compound & theory & work of separation [J/m²] & shortest distance across [Å] & interface dipole [eV] \\
\hline
F-43m BeSe(110) on top of F-43m InP(110) & r2SCAN+rVV10 & 0.307 & 2.19 & -0.0293 \\